Simulation summary

## Al2BeCu2S5 in C222
DFT (PBE) results
conventional cell volume (Z = 4): 714.4 Å³

## BiAuNi2 in Fm-3m
BLYP results
conventional cell volume (Z = 4): 280.8 Å³

## RuMnTaTi in Cmm2
SOGGA results
conventional cell volume (8 atoms): 111.7 Å³

## PtCo6Ge4 in P3m1
SevenNet-0 (machine-learned potential) results
conventional cell volume (11 atoms): 147.5 Å³

## CoMgK2H6 in P-3m1
r2SCAN meta-GGA results
conventional cell volume (Z = 1): 138.9 Å³

## ZnSeO4 in Pnma
BLYP results
conventional cell volume: 324.0 Å³
number of formula units Z: 4

## CrB-type YGe
PET-OMAD-S (machine-learned potential) results
conventional cell volume: 176.3 Å³
number of formula units Z: 4

## PuYTe2 in R-3m
r2SCAN+rVV10 results
conventional cell volume (hexagonal axes, Z = 3): 360.7 Å³

## ordered WSe1.5Te0.5 in P-6m2
r2SCAN+D3(BJ) results
conventional cell volume (12 atoms): 260.0 Å³

## LaSr4Ba11O16 in I4/mmm
r2SCAN0 results
conventional cell volume: 1265 Å³
number of formula units Z: 2

## Be2PN3 in Cmc2_1
PET-OMAD-S (machine-learned potential) results
conventional cell volume: 187.3 Å³
number of atoms in the cell: 24
volume per atom: 7.806 Å³

## L10 PdFe in P4/mmm
MACE-MPA-0 (machine-learned potential) results
conventional cell volume (2 atoms): 28.05 Å³

## L12 AlCu3 in Pm-3m
DFT-LDA results
conventional cell volume: 46.10 Å³
number of atoms in the cell: 4

## Al3RhIr2Ru3Ti3 in Imm2
HSE06 hybrid DFT results
conventional cell volume (24 atoms): 329.3 Å³

## Y3CuAs2O2 in Pnma
r2SCAN+rVV10 results
conventional cell volume (Z = 4): 587.5 Å³
volume per atom: 18.36 Å³

## Li5Hg2As3Se12 in Pc
r2SCAN meta-GGA results
conventional cell volume: 1118 Å³
number of atoms in the cell: 44